r²SCAN run on Hf2IrPd (Cmcm) finished: states at the Fermi level per eV per atom of its element (Hf 5d) = 0.66, states at the Fermi level per eV per atom of its element (Ir 5d) = 0.21, states at the Fermi level per eV per atom of its element (Pd 4d) = 0.30
r²SCAN run on La2VIr3P4 (P-4m2, No. 115) finished: states at the Fermi level per eV per atom of its element (La 5d) = 0.38, states at the Fermi level per eV per atom of its element (La 4f) = 0.070, states at the Fermi level per eV per atom of its element (V 3d) = 0.85, states at the Fermi level per eV per atom of its element (Ir 5d) = 0.28, states at the Fermi level per eV per atom of its element (P 3p) = 0.17
r²SCAN run on PrRu4P12 (Im-3) finished: states at the Fermi level per eV per atom of its element (Pr 5d) = 0.072, states at the Fermi level per eV per atom of its element (Ru 4d) = 0.21, states at the Fermi level per eV per atom of its element (P 3p) = 0.24
r2SCAN+U run on Nb9WO25 (C2) finished: states at the Fermi level per eV per atom of its element (Nb 4d) = 0.53, states at the Fermi level per eV per atom of its element (W 5d) = 0.034, states at the Fermi level per eV per atom of its element (O 2p) = 0.009